Computed values

formula	symmetry	functional	result
SrMgAl	Imm2	r²SCAN	resistivity × MFP, worst axis 35.7 ×10⁻¹⁶ Ω m²; spin polarization P of the electric current 15 %
MgHfZr	I4mm	r²SCAN	interband ε2 at 0.5 eV 45; interband ε2 at 0.75 eV 44; interband ε2 at 1 eV 39; interband ε2 at 1.25 eV 31; interband ε2 at 1.5 eV 29; interband ε2 at 2 eV 27
Ba4AuAsI2	P2/m	HSE	computed band-gap energy 0.00 eV
Dy3NiGaSe7	P63	r²SCAN	Pugh's ratio B/G 1.85; longitudinal acoustic velocity 3.77 km s⁻¹; shear wave velocity 2.11 km s⁻¹; Debye sound velocity vD 2.35 km s⁻¹; Debye temperature (ΘD) 246 K; κL,min 0.55 W m⁻¹ K⁻¹
Tl3BiTe	P21/m	r2SCAN+rVV10	resistivity × MFP, worst axis 372 ×10⁻¹⁶ Ω m²
Ba2SrGa2	P-3m1	r²SCAN	electric field gradient Vzz at Ba -4.24 ×10²¹ V/m²; EFG asymmetry parameter η at the Ba site 0.00; Ba NQCC (absolute value) 24.2 MHz; position of the highest-frequency peak in the barium NQR spectrum 12.1 MHz; electric field gradient Vzz at Sr 7.40 ×10²¹ V/m²; EFG asymmetry parameter η at the Sr site 0.00
Fe6Al5Ge	P2/m	r2SCAN+DMFT at 600 K with a fixed double counting	spectral weight on magnetic ions normalised to the total at the poorer edge of the DMFT energy gap, assigned 0 if there is no gap or a broad band sets it 0.00 %
Sc3Au2Zn	P-3m1	r²SCAN	ΔHf -0.71 eV/atom